Computed values

When Zn₂GeS₄ [I4̄2m] is calculated with HSE06, the highest principal lattice thermal conductivity at 300 K from the Peierls–Boltzmann equation with the HSE06 hybrid functional is 17.04 W/m·K. We ran HSE06 on Ba₄SnO₆ [R3̄c] and found that its highest principal lattice thermal conductivity at 300 K from the Peierls–Boltzmann equation with the HSE06 hybrid functional is 2.88 W/m·K.